{"compound": "Cs2InPb4", "space_group": "I422", "method": "r2SCAN", "unit-cell volume [Å³]": 1394, "number of atoms in the cell": 28}
{"compound": "AgLiB2O4", "space_group": "No. 82", "method": "r2SCAN+rVV10", "volume of the conventional unit cell (Z = 2) [Å³]": 135.0, "volume per atom [Å³]": 8.440}
{"compound": "Sc-Ta-Pt-Ga compound ScTaPt4Ga2", "space_group": "No. 187", "method": "PBEsol", "unit cell volume (Z = 1) [Å³]": 131.2, "volume per atom [Å³]": 16.40}
{"compound": "rubidium lithium neptunium chloride Rb3Li2NpCl9", "space_group": "No. 164", "method": "r2SCAN+U", "volume of the conventional unit cell [Å³]": 423.2, "number of formula units Z": 1, "volume per atom [Å³]": 28.21}
{"compound": "InAl2GaO6", "space_group": "Cm", "method": "PBEsol", "volume of the conventional unit cell [Å³]": 216.4, "number of formula units Z": 2, "volume per atom [Å³]": 10.82}
{"compound": "barium mercury germanide Ba2HgGe", "space_group": "No. 225", "method": "PET-OMAD-S (machine-learned potential)", "unit cell volume (Z = 4) [Å³]": 524.6}
{"compound": "Ge2N2O", "space_group": "Cmc21", "method": "BEEF-vdW", "volume of the unit cell (Z = 4) [Å³]": 284.5, "volume per atom [Å³]": 14.22}
{"compound": "SrBr2", "space_group": "Pnma", "method": "r2SCAN", "cell volume [Å³]": 421.9, "number of atoms in the cell": 12}